When a (11-20) slab of CuPt-ordered In₂PAs (6.3 Å thick film) is calculated with PW91, the valence band maximum below the vacuum level is 5.10 eV.
We ran DFT-PBEsol on a neutral Te vacancy in a sheet of Al2TeSe (36-atom cell) (remark: doubtful) and found that its valence band maximum below the vacuum level is 5.35 eV.